DFT results

| crystal | symmetry | case | method | median mean free path of heat-carrying phonons [nm] | median group velocity of heat-carrying phonons [km/s] | median phonon lifetime (heat-carrying modes) [ps] |
|---|---|---|---|---|---|---|
| FeAlTeO6 | P-31c, no. 163 | 300 K | r2SCAN+U | 42 | 4.0 | 10 |
| AgScP2O7 | P21/c, no. 14 | 300 K | DFT-r2SCAN | 1.2 | 1.4 | 0.79 |